[r2SCAN+U] tetravanadium heptoxide (P-1) (remark: not an altermagnet): transport spin polarization for the optimal current direction = 0.00 %, maximum altermagnetic spin splitting = 0.00 eV, mean altermagnetic spin-splitting energy ⟨ΔE⟩ = 0.000 eV
[r2SCAN] MnMoO(PO4) (C2/c) (remark: not an altermagnet): transport spin polarization for the optimal current direction = 0.00 %, maximum altermagnetic spin splitting = 0.00 eV, mean altermagnetic spin-splitting energy ⟨ΔE⟩ = 0.000 eV